Simulation summary

tetragonal In<sub>2</sub>Pt<sub>2</sub>LaB (No. 123) | LDA (remark: doubtful: it includes the strain energy of another functional's geometry) | ΔH<sub>f</sub> -0.48 eV per atom
Ca2AuZn3 (Cm) | BEEF-vdW (remark: doubtful: it includes the strain energy of another functional's geometry) | ΔH<sub>f</sub> -0.43 eV per atom